V4AuAlSi2 (P-6m2)
functional: HSE06 hybrid DFT
unit cell volume (8 atoms): 120.9 Å³

MgPuAsN (R3̄m)
functional: r2SCAN meta-GGA
unit cell volume (hexagonal axes): 450.7 Å³
number of formula units Z: 6

Ca₃SeSiC₂ (Cmmm)
functional: TM
unit cell volume (Z = 2): 347.2 Å³

K₄SrC₃N₆ (Im3̄m)
functional: r2SCAN+rVV10
unit cell volume (Z = 2): 463.7 Å³
volume per atom: 16.56 Å³

GaIn₅N₆ (Cm)
functional: GGA-PBE
unit cell volume (24 atoms): 367.6 Å³
volume per atom: 15.32 Å³

Y3AsSe2 (Immm)
functional: r2SCAN meta-GGA
unit cell volume: 290.4 Å³
number of formula units Z: 2

BaYO(BO3) (P-6)
functional: r2SCAN meta-GGA
unit cell volume (Z = 1): 101.5 Å³

Hg₃AsS₄Br (P6₃mc)
functional: vdW-DF-cx
unit cell volume: 443.3 Å³
number of formula units Z: 2